PaBr5 (P21/c); r²SCAN+rVV10; principal component of the electric field gradient at the protactinium site -18.8 ×10²¹ V/m²; asymmetry parameter of the electric field gradient at Pa 0.27
RuPt (Pmmn); DFT-r2SCAN; principal component of the electric field gradient at the ruthenium site 0.41 ×10²¹ V/m²; modulus of the ruthenium nuclear quadrupole coupling e²Qq/h 4.51 MHz
trigonal Au2CaGe2Sr (P-3m1); DFT-r2SCAN; principal component of the electric field gradient at the strontium site -1.51 ×10²¹ V/m²; asymmetry parameter of the electric field gradient at Sr 0.00; modulus of the strontium nuclear quadrupole coupling e²Qq/h 11.1 MHz; highest Sr NQR frequency 1.86 MHz; principal component of the electric field gradient at the calcium site 0.00 ×10²¹ V/m²
cubic In5PdS8 (F-43m); DFT-r2SCAN; principal component of the electric field gradient at the palladium site 0.00 ×10²¹ V/m²
tetragonal Cs4H2S (I-42d); r²SCAN+rVV10; principal component of the electric field gradient at the cesium site -7.84 ×10²¹ V/m²; asymmetry parameter of the electric field gradient at Cs 0.75; modulus of the cesium nuclear quadrupole coupling e²Qq/h 0.650 MHz; highest Cs NQR frequency 0.131 MHz; principal component of the electric field gradient at the hydrogen site -0.038 ×10²¹ V/m²; asymmetry parameter of the electric field gradient at H 0.44
monoclinic Ca2HfO6Sn (P2_1/c); DFT-r2SCAN; principal component of the electric field gradient at the calcium site -2.52 ×10²¹ V/m²; asymmetry parameter of the electric field gradient at Ca 0.21; modulus of the calcium nuclear quadrupole coupling e²Qq/h 2.48 MHz; highest Ca NQR frequency 0.530 MHz; principal component of the electric field gradient at the hafnium site 4.54 ×10²¹ V/m²; asymmetry parameter of the electric field gradient at Hf 0.67
tetragonal BaPd2Sr2 (P4/mbm); DFT-r2SCAN; principal component of the electric field gradient at the barium site 8.76 ×10²¹ V/m²; asymmetry parameter of the electric field gradient at Ba 0.00; modulus of the barium nuclear quadrupole coupling e²Qq/h 50.0 MHz; highest Ba NQR frequency 25.0 MHz; principal component of the electric field gradient at the strontium site 6.56 ×10²¹ V/m²; asymmetry parameter of the electric field gradient at Sr 0.03
tetragonal AlPt4Sc5 (P4/mmm); DFT-r2SCAN; principal component of the electric field gradient at the aluminum site -0.14 ×10²¹ V/m²; asymmetry parameter of the electric field gradient at Al 0.00; modulus of the aluminum nuclear quadrupole coupling e²Qq/h 0.504 MHz; highest Al NQR frequency 0.151 MHz
MgRhCuIn (Pmmm); DFT-r2SCAN; principal component of the electric field gradient at the magnesium site 1.14 ×10²¹ V/m²; asymmetry parameter of the electric field gradient at Mg 0.29; modulus of the magnesium nuclear quadrupole coupling e²Qq/h 5.50 MHz; highest Mg NQR frequency 1.62 MHz; principal component of the electric field gradient at the rhodium site -2.02 ×10²¹ V/m²; asymmetry parameter of the electric field gradient at Rh 0.78
Nb2BN (Cmcm); DFT-r2SCAN; principal component of the electric field gradient at the boron site -0.35 ×10²¹ V/m²; asymmetry parameter of the electric field gradient at B 0.26; modulus of the boron nuclear quadrupole coupling e²Qq/h 0.340 MHz; highest B NQR frequency 0.172 MHz; principal component of the electric field gradient at the nitrogen site 0.11 ×10²¹ V/m²; asymmetry parameter of the electric field gradient at N 0.52
rhombohedral GaI6Rb2Sc (R-3); r²SCAN+rVV10; principal component of the electric field gradient at the iodine site 23.7 ×10²¹ V/m²; asymmetry parameter of the electric field gradient at I 0.05; modulus of the iodine nuclear quadrupole coupling e²Qq/h 394 MHz; highest I NQR frequency 118 MHz
Zr2Zn2C (R-3m); DFT-r2SCAN; principal component of the electric field gradient at the zirconium site 4.10 ×10²¹ V/m²; asymmetry parameter of the electric field gradient at Zr 0.00; modulus of the zirconium nuclear quadrupole coupling e²Qq/h 17.5 MHz; highest Zr NQR frequency 5.24 MHz; principal component of the electric field gradient at the zinc site -3.55 ×10²¹ V/m²; asymmetry parameter of the electric field gradient at Zn 0.00